{"compound": "Y₄C₂O", "space_group": "Imma", "method": "r²SCAN", "electrons outside the atoms per formula unit": 0.60}
{"compound": "Sc4Zr5", "space_group": "I4/mmm", "method": "r²SCAN", "electrons outside the atoms per formula unit": 0.09}
{"compound": "Zr₃Ag₂", "space_group": "I4/mmm", "method": "r²SCAN", "electrons outside the atoms per formula unit": 0.27}
{"compound": "face-centered cubic praseodymium", "method": "r²SCAN", "electrons outside the atoms per formula unit": 0.03}
{"compound": "Ca5Pt2Au", "space_group": "I4/mcm", "method": "r²SCAN", "electrons outside the atoms per formula unit": 0.03}
{"compound": "Sr₄Se₃", "space_group": "R3̄m", "method": "r²SCAN+rVV10", "electrons outside the atoms per formula unit": 0.76}
{"compound": "Y₆Ag₁₆Al₇", "space_group": "Fm3̄m", "method": "r²SCAN", "electrons outside the atoms per formula unit": 0.03}
{"compound": "Rb₉Au₃O₂", "space_group": "P3̄m1", "method": "r²SCAN", "electrons outside the atoms per formula unit": 0.04}
{"compound": "Sc₃CF₃", "space_group": "R3̄", "method": "r²SCAN+rVV10", "electrons outside the atoms per formula unit": 0.31}
{"compound": "LiZrPd", "space_group": "P4/nmm", "method": "r²SCAN", "electrons outside the atoms per formula unit": 0.09}
{"compound": "Ca₆Al₂O", "space_group": "C2/m", "method": "r²SCAN", "electrons outside the atoms per formula unit": 0.54}
{"compound": "Ca₆Si₂Bi", "space_group": "Immm", "method": "r²SCAN", "electrons outside the atoms per formula unit": 1.24}
{"compound": "Mg₇In₆", "space_group": "R3̄m", "method": "r²SCAN", "electrons outside the atoms per formula unit": 2.52}
{"compound": "LaMg₄Ru", "space_group": "Pmma", "method": "r²SCAN", "electrons outside the atoms per formula unit": 0.17}
{"compound": "Sr₆Ga₂Bi", "space_group": "Immm", "method": "r²SCAN", "electrons outside the atoms per formula unit": 0.57}
{"compound": "Sc₂Mg₂Zn₁₅", "space_group": "R3̄m", "method": "r²SCAN", "electrons outside the atoms per formula unit": 0.05}
{"compound": "Ba₄AgN", "space_group": "P2₁/c", "method": "r²SCAN", "electrons outside the atoms per formula unit": 0.11}
{"compound": "Sc₃AgAu", "space_group": "Cmcm", "method": "r²SCAN", "electrons outside the atoms per formula unit": 0.24}
{"compound": "CaY4", "space_group": "I4/m", "method": "r²SCAN", "electrons outside the atoms per formula unit": 0.27}